Computed values

FeIr8 intermetallic [I4/mmm, tetragonal]; DFT-r2SCAN; heat of formation -0.03 eV per atom
ScGaBr6 (scandium gallium bromide) [Fm-3m, cubic]; LAK; cell volume per atom 35.3 Å^3/atom
ScIrSn intermetallic [P-62m, hexagonal]; DFT-r2SCAN; average Bader volume per Sc atom 10.7 Å3; average Bader volume per Ir atom 25.5 Å3; average Bader volume per Sn atom 20.2 Å3
TlAs4O6Br [P6/mmm]; r2SCAN+rVV10; B 34.7 GPa
benitoite-type BaSi4O9, T = 300 K; DFT-r2SCAN; Λ_median of heat-carrying phonons 7.2 nm; κ-weighted median phonon speed 3.1 km s⁻¹; median τ of heat-carrying phonons 2.6 ps
BaBi2B4O10 [P2_1/c, monoclinic], N_O defect, site multiplicity 4, Wyckoff letter e, coordinates 0.13 0.66 0.4; DFT-HSE06; trap level E_t − E_v (3+/1+) 0.01 eV; trap depth E_c − E_t (3+/1+) 4.69 eV; trap level E_t − E_v (1+/0) 0.41 eV; trap depth E_c − E_t (1+/0) 4.29 eV; trap level E_t − E_v (0/1-) 1.72 eV; trap depth E_c − E_t (0/1-) 2.98 eV
ScNbN2 [P63/mmc], (10-13) surface; DFT-r2SCAN; surface energy γ 2.61 J/m2
NaPb2NpO6 [P21/c]; DFT-r2SCAN; m_h at 7° to [100] 1.4 m₀; hole effective mass along b 3.4 m₀; hole effective mass at 7° from the normal to the ab plane 3.6 m₀
amorphous Si53B22Ca18Y7 oxynitride with 30% N; r2SCAN+rVV10 (remark: a learned potential made the glass); isochoric specific heat capacity from harmonic phonons at 100 K 0.247 J/g·K; isochoric specific heat capacity from harmonic phonons at 150 K 0.390 J/g·K; isochoric specific heat capacity from harmonic phonons at 200 K 0.511 J/g·K; isochoric specific heat capacity from harmonic phonons at 250 K 0.612 J/g·K; isochoric specific heat capacity from harmonic phonons at 300 K 0.695 J/g·K; isochoric specific heat capacity from harmonic phonons at 400 K 0.822 J/g·K
Sc7Hf intermetallic [Fm-3m, cubic]; DFT-r2SCAN; heat of formation 0.11 eV per atom
C32H28F6N8O4Zn [P-1, triclinic], Cl_F defect, on the 2i (0.5, 1.0, 0.66) site; r2SCAN+rVV10 with HSE06 band edges; zero-phonon line energy E_ZPL for capture of a hole by the defect with charge -1 4.28 eV
BaPdZnAl intermetallic [R3m, rhombohedral], Zn_Al (q = 0) defect, 32-atom host supercell, chemical potentials taken from the elemental phases; PET-OMat-S (machine-learned potential); E_f 0.24 eV
Tl2S [P31m]; r2SCAN+rVV10; E above hull 0.0 meV/atom; cohesive energy E_c 3.01 eV per atom; mass per unit volume 8.43 g/cm^3; formation energy E_f calculated with spin–orbit coupling (SOC) -0.349 eV per atom [observed: Tl2S (R-3): cohesive energy = 2.52 eV per atom (heats of formation); Tl2S (anti-CdI2 type): formation enthalpy = -97 kJ/mol, or -0.335 eV/atom; Tl2S (carlinite, R-3): density = 8.39 g/cm³ (single crystal)]
BaYAgTe3 (barium yttrium silver telluride) [P2_1/m, monoclinic]; r2SCAN and r2SCAN+rVV10; highest polar LO phonon frequency 190 1/cm
Sr2HfZrAs4 (strontium hafnium zirconium arsenide) [P2/m, monoclinic]; DFT-r2SCAN; real part of the dielectric constant at a wavelength of 633 nm 3.2; ε_2 at 633 nm 14
Cu2PuBr8 (copper plutonium bromide) [C2/m, monoclinic]; r2SCAN+U+rVV10; E above hull 77 meV/atom; mass per unit volume 4.88 g/cm^3
elemental silicon, F_i-Bi_Si pair; DFT-HSE06; trap level E_t − E_v (2+/0) 0.13 eV; trap depth E_c − E_t (2+/0) 1.02 eV
NpMoO4 (neptunium molybdenum oxide) [Cmmm, orthorhombic]; r2SCAN+U; E_VBM − E_VBM(opposite spin) 2.01 eV; energy separation between the spin-up and spin-down conduction band minima 1.06 eV
Ta12MoO33 (tantalum molybdenum oxide) [C2, monoclinic]; DFT-r2SCAN; C44 56.1 GPa; C55 98.2 GPa; C66 52.2 GPa; C15 -54.4 GPa; C25 -3.5 GPa; C35 60.3 GPa
YFe2SiC [Cmcm]; DFT-r2SCAN; bulk modulus B_0 142 GPa
Nb2BSb [P63/mmc]; DFT-r2SCAN; 4d-projected local density of states at the Fermi level per eV per niobium atom 0.41; 2p-projected local density of states at the Fermi level per eV per boron atom 0.12; 5s-projected local density of states at the Fermi level per eV per antimony atom 0.025; 5p-projected local density of states at the Fermi level per eV per antimony atom 0.28
Ti2NiAu [P4mm]; DFT-PBEsol (remark: without LO-TO splitting); highest optical phonon frequency at Γ 301 1/cm
Pb2ZrO2Se2 [I4/mmm, tetragonal], +3% strain along the [110] axis, no transverse cell relaxation; DFT-PBEsol; hole effective mass (harmonic mean over directions) 0.273 m₀; E_strained − E_unstrained 12.25 meV/atom; stress along the uniaxial loading direction (positive for tension) 6.310 GPa
KZnAs [P63/mmc], electrons; HSE06 with spin–orbit coupling; highest power factor normalised by the relaxation time at 600 K with a Seebeck coefficient of magnitude no less than 100 microvolts per K 4.1 ×10¹⁰ W/(m K² s)